Calculated properties

HSE06 hybrid DFT run on Na3ScF6 (space group P21/c) finished: calculated least direct gap = 9.33 eV, calculated band gap with spin-orbit coupling = 9.33 eV
r2SCAN meta-GGA run on Ta3Mo4 (space group No. 166) finished: calculated band gap with spin-orbit coupling = 0.00 eV
r²SCAN+DMFT at 600 K with J = 0.57 eV and a fixed double counting run on Ti2Cr3Pt3 (space group No. 47), j: 0.57, double counting: fixed, bands: r2scan, kelvin: 600 finished: magnetic ions' share of the states at the poorer edge of the gap by DMFT, taken as 0 if there is no gap or a wide band sets it = 0.00 %
PET-OMat-S (machine-learned potential) run on CdHg2STe2 (space group No. 36) finished: volume = 33.0 Å³/atom
r²SCAN+rVV10 run on scheelite-type SrMoO4 (space group I41/a) finished: density = 4.77 g/cm³, energy above competing phases = -247 meV/atom, cohesive energy = 6.03 eV/atom; vs experimental value: density 4.662 g/cm³ (scheelite)
r2SCAN meta-GGA run on LiAg2GaAl2O6 (space group No. 166) finished: density = 5.95 g/cm³, energy above competing phases = 20 meV/atom, cohesive energy = 5.04 eV/atom
r2SCAN meta-GGA run on V3InC2 (space group P63/mmc) finished: net magnetic moment = 0.00 μB/atom
DD-RSH-CAM run on InSbSe (space group No. 6), Cl_Se defect, Wyckoff 1b, (x, y, z) = (0.08, 0.5, 0.81) finished: transition level above valence band (+1/-1) = 1.27 eV, transition level below conduction band (+1/-1) = 0.33 eV